[r²SCAN+U] Cr₂SnPoO₈ in #65: net magnetic moment per f.u. = 0.00 μB
[r2SCAN] chromium(III) carbodiimide in #167: net magnetic moment per f.u. = 6.00 μB
[r2SCAN] RbBaTiTaO₆ in #160: total magnetic moment = 0.00 μB/formula unit
[LDA] orthorhombic magnesium silicon nitride: total magnetic moment = 0.00 μB/formula unit
[r²SCAN0] B2 caesium fluoride: net moment = 0.00 μB/formula unit
[r2SCAN] strontium aluminosilicate in #15: total magnetic moment = 0.00 μB per formula unit
[HSE06] Mn₂FeCo in #119 (remark: another spin order may be lower): magnetic moment = 11.71 μB per formula unit
[PBEsol] CoMnSe₂ in #122: net moment = 2.0 μB/formula unit
[r2SCAN] AlGe in #51: total spin moment = 0.00 μB per formula unit
[HSE06] BaCaFeNbO₆ in #216 (remark: not the ground state): magnetic moment per formula unit = 5.0 μB
[r2SCAN] Ba₂Ag₃InSn₄ in #115: magnetic moment per formula unit = 0.00 μB
[HSE06] Cu₂Cr₃NbS₈ in #166 (remark: another spin order may be lower): magnetic moment per formula unit = 9.00 μB
[HISS] FeCo₃Pt₂ in #10 (remark: doubtful: it relaxed to a cell whose proportions differ from the given one's by over 8%; another spin order may be lower): net moment = 11.18 μB/formula unit
[PBE] manganese monosulfide in #194: total spin moment = 0.00 μB per formula unit
[r²SCAN+rVV10] CaCuP in #194: total magnetic moment = 0.00 μB per formula unit
[HISS] Co₄Pd₂PtMn₂ in #12 (remark: another spin order may be lower): total magnetic moment = 16.70 μB per formula unit
[r2SCAN] G-phase Sc₆Ni₁₆Ge₇ (remark: the magnetic order is undecided): magnetic moment = 0.92 μB/formula unit
[HSE06] NbSiO₄ in #59: total magnetic moment = 0.00 μB/formula unit
[r2SCAN] ZnIn2SnP4 in I-42m: net magnetic moment per f.u. = 0.00 μB
[r2SCAN] B1 yttrium monotelluride: total magnetic moment = 0.00 μB per formula unit
[r²SCAN+rVV10] Rb₃Ce₂NpS₆ in #12: total magnetic moment = 6.0 μB per formula unit
[r²SCAN+rVV10] MgSc₂TaS₆ in #74: magnetic moment per formula unit = 0.00 μB
[r2SCAN] NbMoIr₃Co₃ in #6 (remark: another spin order may be lower): total magnetic moment = 2.96 μB per formula unit
[r2SCAN] Na₂ZnSnS₄ in #82: total spin moment = 0.00 μB/formula unit